First-principles data

TiNb2C2 in Fddd, (013) surface by DFT (r2SCAN) => adsorption energy of whole NH3 in r2SCAN -1.03 eV
Ca2YAu3 in Cmmm, orthorhombic, (010) face by DFT (r2SCAN) => adsorption energy of whole NH3 in r2SCAN -0.75 eV